Computed values

C4H12N2O8SeU (C2/m) by r²SCAN shifted to the HSE06 gap+SOC → direct absorption onset at α = 1 μm⁻¹ 4.19 eV, calculated absorption onset relative to the band gap 0.11 eV, direct absorption onset at α = 10 μm⁻¹ 4.62 eV, direct contribution to the absorption coefficient at 589 nm 0.00 per μm, ideal solar cell efficiency η (thickness L = 0.5 μm, direct absorption) 0.0 %
TaW3 (Immm), (101) surface, ending in half a plane of W over W and Ta by r2SCAN meta-GGA → outward relaxation of surface W atoms relative to the slab center -0.22 Å
BaP2 (Pc) by HSE06 hybrid DFT → calculated minimum direct energy gap 1.12 eV, calculated band gap in the presence of spin-orbit coupling 1.12 eV
MoP₂O₇ (No. 5) by r²SCAN+U → convex hull distance ΔE_hull 20 meV per atom, theoretical density 3.71 g cm⁻³
Mg₃SeO₆ (No. 148) by r2SCAN meta-GGA → elastic modulus c15 23.9 GPa
Fm-3m KF(100) on F-43m BN(110) by r²SCAN+rVV10 → ideal work of separation 0.709 J/m², closest atomic contact across the interface 1.52 Å, interface dipole potential step ΔV -4.19 eV
KGaSe₂O₈ (No. 12) by r2SCAN meta-GGA → mean net atomic charge of K from Bader analysis 0.91 e, mean net atomic charge of Ga from Bader analysis 2.12 e, mean net atomic charge of Se from Bader analysis 3.01 e, mean net atomic charge of O from Bader analysis -1.13 e
Ba₃Si₄ (No. 71) by r2SCAN meta-GGA → V/N 28.6 Å3/atom
NiSi₂ on an AlGaN₂(101̄0) substrate by r²SCAN with HSE06 band edges (remark: this method failed its lab check) → n-SBH 1.60 eV, p-SBH 2.58 eV
Zn₄Pd (No. 71) by DFT (PBEsol) → B0 118 GPa
V4O5F7 (P1) by r²SCAN+U → m*_DOS (electrons) 3.2 m_0, effective density of states in the conduction band at 300 K 1.5e+20 cm^-3, spacing of the two lowest conduction bands in the spin channel of the CBM 0.34 eV, spin splitting between the conduction band edges 0.71 eV, effective mass (holes) 6.0 m_0, valence-band density-of-states effective mass 3.7 m_0
β-gallia (No. 12), Ca(Ga)–V(Ga) center by PBE0 (remark: Ca_Ga–v_Ga(+3) can rearrange into a lower defect; the host may rearrange around Ca_Ga–v_Ga(+3); Ca_Ga–v_Ga(0) can rearrange into a lower defect; Ca_Ga–v_Ga can rearrange into a lower defect) → (3+/0) charge transition level above the VBM 0.88 eV
Tb₂Cs₃Br₉ (No. 167) by r²SCAN+rVV10 → average atomic basin volume of cesium from Bader analysis 39.2 Å3, average atomic basin volume of terbium from Bader analysis 16.5 Å3, average atomic basin volume of bromine from Bader analysis 39.5 Å3
PbSr₅Se₆ (No. 162) by MS2 → orientationally averaged effective hole mass (harmonic average) 0.604 m_0
ZnRh2O4 (Fd-3m), In on Zn's site, in the growth that favours it most by r²SCAN with HSE06 band edges (remark: further charges may be stable) → formation energy with the Fermi level at midgap 0.99 eV
AlFeRu₂ (No. 123) by r²SCAN+SOC → mL(Fe) with spins along the c direction 0.060 μ_B, local orbital moment on Ru for spin quantisation along the a axis -0.006 μ_B, local orbital moment on Fe for spin quantisation along the a axis 0.051 μ_B